First-principles data

α-sodium ferrite (space group R3̄m, rhombohedral) | optPBE-vdW (remark: not the ground state) | conventional cell volume (hexagonal axes, 12 atoms) 131.1 Å³
Sr₂MnReSi₂ (space group P4̄m2, tetragonal) | r2SCAN+rVV10 | conventional cell volume 147.5 Å³ | number of atoms in the cell 6 | volume per atom 24.58 Å³